First-principles data

Formula & Symmetry & Method & Result \\
\hline
BaAl$_{2}$S$_{4}$ (barium thioaluminate) & I422, #97 & PBEsol & unit-cell volume 347.0 Å³; number of atoms in the cell 14 \\
Co4 Fe4 Ni5 & I4/m, #87 & r²SCAN & unit-cell volume (Z = 2) 286.8 Å³ \\